Task: estimate the r2SCAN meta-GGA result for lutetium iron carbide (Lu2FeC4) (Ibam).
Answer: elastic constant (C44) 61.1 GPa, elastic constant (C55) 82.6 GPa and elastic constant (C66) 46.5 GPa

Task: estimate the r2SCAN meta-GGA result for intermetallic WRh3Al2 (P4/mmm).
Answer: elastic constant (C11) 466 GPa, elastic constant (C12) 123 GPa, elastic constant (C13) 172 GPa, elastic constant (C33) 379 GPa, elastic constant (C44) 163 GPa and elastic constant (C66) 119 GPa

Q: What does r²SCAN+rVV10 give for strontium calcium fluoride (SrCa2F) (Fd-3m)?
A: The elastic constant (C11) is 43.5 GPa, the elastic constant (C12) is 17.1 GPa and the elastic constant (C44) is 16.3 GPa.

Q: What does r²SCAN+rVV10 give for La4BiSbSe2 (P2/m)?
A: The elastic constant (C11) is 106 GPa, the elastic constant (C12) is 34.2 GPa, the elastic constant (C13) is 48.9 GPa, the elastic constant (C22) is 110 GPa, the elastic constant (C23) is 50.0 GPa and the elastic constant (C33) is 93.4 GPa.

Task: estimate the r2SCAN meta-GGA result for intermetallic TbIrIn (P-62m).
Answer: elastic constant (C11) 170 GPa, elastic constant (C12) 101 GPa, elastic constant (C13) 99.1 GPa, elastic constant (C33) 147 GPa and elastic constant (C44) 48.6 GPa

Task: estimate the r2SCAN meta-GGA result for BaLaIn2Sn2 (P-3m1).
Answer: elastic constant (C11) 94.3 GPa, elastic constant (C12) 23.3 GPa, elastic constant (C13) 25.9 GPa, elastic constant (C33) 51.5 GPa, elastic constant (C44) 32.3 GPa and elastic constant (C14) -15.2 GPa

Task: estimate the r2SCAN meta-GGA result for CaPt2GeSi (P4/nmm).
Answer: elastic constant (C11) 178 GPa, elastic constant (C12) 80.1 GPa, elastic constant (C13) 120 GPa, elastic constant (C33) 183 GPa, elastic constant (C44) 48.7 GPa and elastic constant (C66) 9.9 GPa

Q: What does r²SCAN+U give for yttrium cobalt platinum oxide (Y2CoPtO6) (P21/c)?
A: The elastic constant (C44) is 88.9 GPa, the elastic constant (C55) is 51.8 GPa, the elastic constant (C66) is 67.4 GPa, the elastic constant (C15) is 7.9 GPa, the elastic constant (C25) is 4.8 GPa and the elastic constant (C35) is -12.9 GPa.

Task: estimate the r²SCAN+rVV10 result for CsRbTiS3 (C2/m).
Answer: elastic constant (C11) 34.9 GPa, elastic constant (C12) 7.9 GPa, elastic constant (C13) 15.5 GPa, elastic constant (C22) 37.9 GPa, elastic constant (C23) 8.5 GPa and elastic constant (C33) 43.6 GPa

Task: estimate the r2SCAN meta-GGA result for intermetallic Sr2PdAuGa4 (Amm2).
Answer: elastic constant (C11) 85.4 GPa, elastic constant (C12) 60.0 GPa, elastic constant (C13) 23.4 GPa, elastic constant (C22) 122 GPa, elastic constant (C23) 37.9 GPa and elastic constant (C33) 75.8 GPa

Task: estimate the r²SCAN+U result for magnesium iron molybdenum oxide (Mg2FeMoO6) (P1).
Answer: elastic constant (C45) -6.7 GPa, elastic constant (C46) -8.8 GPa and elastic constant (C56) 14.3 GPa

Q: What does r2SCAN meta-GGA give for LaScO2S (P4mm)?
A: The elastic constant (C11) is 193 GPa, the elastic constant (C12) is 69.9 GPa, the elastic constant (C13) is 70.1 GPa, the elastic constant (C33) is 114 GPa, the elastic constant (C44) is 23.3 GPa and the elastic constant (C66) is 83.0 GPa.

Q: What does r2SCAN meta-GGA give for intermetallic LaY2Pd4Ga2 (C2/m)?
A: The elastic constant (C11) is 119 GPa, the elastic constant (C12) is 78.9 GPa, the elastic constant (C13) is 76.1 GPa, the elastic constant (C22) is 154 GPa, the elastic constant (C23) is 84.4 GPa and the elastic constant (C33) is 124 GPa.

Task: estimate the r²SCAN+rVV10 result for AsTeSe3 (P21/m).
Answer: elastic constant (C46) -5.7 GPa

Q: What does r²SCAN+rVV10 give for C10H12O4 (P-1)?
A: The elastic constant (C45) is 1.3 GPa, the elastic constant (C46) is 1.8 GPa and the elastic constant (C56) is 1.3 GPa.

Q: What does r2SCAN meta-GGA give for ordered Sr2.5Ca0.5AlO4F (Fmm2)?
A: The elastic constant (C11) is 173 GPa, the elastic constant (C12) is 70.0 GPa, the elastic constant (C13) is 51.6 GPa, the elastic constant (C22) is 213 GPa, the elastic constant (C23) is 62.6 GPa and the elastic constant (C33) is 180 GPa.

Q: What does r²SCAN+rVV10 give for C12H16CdK2N12O16 (C2/m)?
A: The elastic constant (C11) is 53.0 GPa, the elastic constant (C12) is 31.1 GPa, the elastic constant (C13) is 28.4 GPa, the elastic constant (C22) is 95.4 GPa, the elastic constant (C23) is 21.2 GPa and the elastic constant (C33) is 35.3 GPa.

Task: estimate the r2SCAN meta-GGA result for intermetallic PdPt6Cu (Fm-3m).
Answer: elastic constant (C11) 326 GPa, elastic constant (C12) 212 GPa and elastic constant (C44) 93.1 GPa

Task: estimate the r2SCAN meta-GGA result for Li6CuB4O10 (P1).
Answer: elastic constant (C11) 174 GPa, elastic constant (C12) 69.0 GPa, elastic constant (C13) 28.1 GPa, elastic constant (C22) 83.2 GPa, elastic constant (C23) 27.0 GPa and elastic constant (C33) 219 GPa

Task: estimate the r²SCAN+U result for calcium titanium oxide (CaTi11O20) (P-1).
Answer: elastic constant (C11) 181 GPa, elastic constant (C12) 89.9 GPa, elastic constant (C13) 120 GPa, elastic constant (C22) 279 GPa, elastic constant (C23) 102 GPa and elastic constant (C33) 247 GPa

Q: What does r²SCAN+rVV10 give for (NH4)4P2O7 (C2/c)?
A: The elastic constant (C46) is -2.1 GPa.

Task: estimate the r²SCAN+rVV10 result for potassium thioantimonite (K3SbS3) (P213).
Answer: elastic constant (C11) 35.1 GPa, elastic constant (C12) 11.6 GPa and elastic constant (C44) 10.2 GPa

Q: What does r2SCAN meta-GGA give for BaH2TeO2F4 (Pmn21)?
A: The elastic constant (C11) is 71.7 GPa, the elastic constant (C12) is 16.9 GPa, the elastic constant (C13) is 20.1 GPa, the elastic constant (C22) is 76.4 GPa, the elastic constant (C23) is 28.4 GPa and the elastic constant (C33) is 68.0 GPa.

Task: estimate the r2SCAN meta-GGA result for intermetallic Ca3AgIn2 (Cmmm).
Answer: elastic constant (C44) 33.2 GPa, elastic constant (C55) 37.0 GPa and elastic constant (C66) 1.8 GPa

Task: estimate the r²SCAN+rVV10 result for BaLaNiS3 (Cmcm).
Answer: elastic constant (C44) 6.6 GPa, elastic constant (C55) 34.8 GPa and elastic constant (C66) 41.5 GPa

Q: What does r2SCAN meta-GGA give for AGGS (AgGaGeS4) (P1)?
A: The elastic constant (C45) is -2.5 GPa, the elastic constant (C46) is 0.3 GPa and the elastic constant (C56) is 0.4 GPa.

Q: What does r²SCAN+rVV10 give for KGdSiS4 (P21)?
A: The elastic constant (C44) is 11.3 GPa, the elastic constant (C55) is 15.5 GPa, the elastic constant (C66) is 18.5 GPa, the elastic constant (C15) is -11.0 GPa, the elastic constant (C25) is 0.3 GPa and the elastic constant (C35) is 0.5 GPa.

Q: What does r2SCAN meta-GGA give for BaSr3O4 (Pm-3m)?
A: The elastic constant (C11) is 165 GPa, the elastic constant (C12) is 49.1 GPa and the elastic constant (C44) is 47.9 GPa.

Q: What does r²SCAN+rVV10 give for C12H10BrNO (P-1)?
A: The elastic constant (C45) is 2.3 GPa, the elastic constant (C46) is -1.0 GPa and the elastic constant (C56) is -0.3 GPa.

Task: estimate the r2SCAN meta-GGA result for ordered Sr0.5Ca1.5Si (Pmc21).
Answer: elastic constant (C11) 73.7 GPa, elastic constant (C12) 31.3 GPa, elastic constant (C13) 20.2 GPa, elastic constant (C22) 67.9 GPa, elastic constant (C23) 21.1 GPa and elastic constant (C33) 61.0 GPa

Task: estimate the r2SCAN meta-GGA result for Pr2(C2O4)(HPO3)2·4H2O (P-1).
Answer: elastic constant (C45) -2.4 GPa, elastic constant (C46) 0.8 GPa and elastic constant (C56) 1.5 GPa

Task: estimate the r2SCAN meta-GGA result for intermetallic Au2Al2Bi (I4/mmm).
Answer: elastic constant (C11) 121 GPa, elastic constant (C12) 91.2 GPa, elastic constant (C13) 73.2 GPa, elastic constant (C33) 166 GPa, elastic constant (C44) 42.2 GPa and elastic constant (C66) 28.0 GPa